We ran r²SCAN+rVV10 on Lu$_2$(CN$_2$)$_3$ (lutetium carbodiimide) (space group R32) and found that its total magnetic moment per formula unit is 0.00 μB.